DFT results

With r²SCAN+rVV10 with HSE06 band edges, we obtain for interstitial Cd in CdZnTe2 (space group P-4m2) (remark: further charges may be stable) a transition level ε(2+/1+) measured from the VBM of 1.11 eV, a transition level ε(2+/1+) measured down from the CBM of 0.71 eV, a transition level ε(1+/0) measured from the VBM of 1.34 eV and a transition level ε(1+/0) measured down from the CBM of 0.48 eV. Calculations on hexagonal Y3Zr2Sb3 (space group #193) with r²SCAN+rVV10 yield a mean Bader charge on yttrium atoms of 1.28 e, a mean Bader charge on zirconium atoms of 0.92 e and a mean Bader charge on antimony atoms of -1.88 e. Calculations on orthorhombic BaLaAlO4 (space group #19) with r2SCAN yield a Frohlich constant for electrons of 5.94 and an average longitudinal optical (LO) phonon energy of 54 meV. With r2SCAN, we obtain for orthorhombic Y2CuP (space group #38) a L* of 67, a color coordinate a* of 7, a CIELAB b* of 1 and a colour coordinate C* (CIELAB) of 7. With r2SCAN, we obtain for monoclinic MnAu3Al (space group #11) a cell volume per atom of 16.4 Å3/atom. With PBEsol, we obtain for trigonal Be3HgZn2Te6 (space group #156) a heat of formation of -0.27 eV/atom. Calculations on Y3W2N6 (space group I4/mmm) with r2SCAN yield a product of resistivity and electron mean free path along the least favourable axis of 91.8 ×10⁻¹⁶ Ω m². With a dielectric-dependent hybrid + SOC, we obtain for the junction between β-Ga1.5Al0.5O3 and β-In0.5Al1.5O3 grown on β-Ga2O3(−201) a conduction band offset ΔEc (positive if lower in β-Ga1.5Al0.5O3) of 0.632 eV, a calculated bandgap of β-Ga1.5Al0.5O3 of 5.409 eV and a calculated bandgap of β-In0.5Al1.5O3 of 6.107 eV. Calculations on tetragonal Mn3Ni12Si (space group #123) with r2SCAN yield a heat of formation of -0.26 eV/atom. With PBEsol, we obtain for monoclinic Na4AlInI6 (space group #12) (remark: doubtful: it relaxed to a cell whose proportions differ from the given one's by over 8%) a heat of formation of -1.04 eV/atom. Calculations on tetragonal Hf2NiSi2 (space group #127) with r2SCAN yield an average interband contribution to Im(ε) in the 800–2500 nm range of 27. Calculations on IrSi(101) deposited on LaPd3(100) with r²SCAN+rVV10 yield a work per unit area to separate the interface into two free surfaces of 3.49 J/m2, a shortest nearest-neighbor distance across the interface of 2.36 Å and a contact potential difference of 0.45 eV. Calculations on Yb3Si5 on AlGaN2(000-1) with r²SCAN with HSE06 band edges (remark: this method failed its lab check) yield an electron barrier height of 1.78 eV and a hole barrier height of 2.40 eV. Calculations on tetragonal LiLa2Pt4Ge3 (space group #115) with r2SCAN yield a free-carrier plasma frequency of 3.75 eV, an rms band velocity at the Fermi level of 4.68 ×10⁵ m/s, a ρ0λ product of 17.5 ×10⁻¹⁶ Ω m², an ωp,min of 2.51 eV, a largest principal plasma frequency of 4.24 eV and a product of resistivity and electron mean free path along the most favourable axis of 13.9 ×10⁻¹⁶ Ω m². Calculations on triclinic AuFeClBr3 (space group #1) with BLYP yield a net magnetization of 0.00 Bohr magnetons per atom. Calculations on orthorhombic KNaS3 (space group #36) with r²SCAN+rVV10 yield a cell volume per atom of 24.7 Å3/atom. Calculations on orthorhombic Co2NiSi2 (space group #51) with r2SCAN yield a free-carrier plasma frequency of 4.28 eV, an rms band velocity at the Fermi level of 4.38 ×10⁵ m/s, a ρ0λ product of 12.6 ×10⁻¹⁶ Ω m², an ωp,min of 2.36 eV, a largest principal plasma frequency of 6.57 eV and a product of resistivity and electron mean free path along the most favourable axis of 5.88 ×10⁻¹⁶ Ω m². With r2SCAN, we obtain for NbSb3(PO4)6 (space group R3) an E above hull of 2 meV/atom, a cohesive energy of 5.18 eV/atom, a crystallographic density Dx of 3.62 g/cm^3 and a formation energy per atom including spin-orbit coupling of -2.157 eV/atom. Calculations on rhombohedral Ag3AuTeSe (space group #146) (under biaxial strain of +1.6% in the (0001) plane) with r2SCAN yield a lowest optical phonon frequency at Γ (imaginary shown as negative) of 41.41 1/cm. With HSE06, we obtain for cubic RbPbF3 a calculated VBM–CBM gap of 3.94 eV. With HSE06, we obtain for tetragonal MgHgZn2S4 (space group #82) a calculated direct gap Eg^dir of 2.59 eV, a calculated Eg (with SOC) of 2.57 eV, a crystallographic density Dx of 4.57 g/cm^3 and an energy above the convex hull of competing phases of 12 meV/atom. With r²SCAN+U, we obtain for triclinic Y4CoCr3O12 (space group #2) a net magnetization of 0.15 Bohr magnetons per atom. Calculations on tetragonal WCo2Ni (space group #123) with RPA@r²SCAN yield a heat of formation of 0.08 eV/atom. Calculations on orthorhombic TaAgPd (space group #40) with r2SCAN yield a compression modulus of 193 GPa.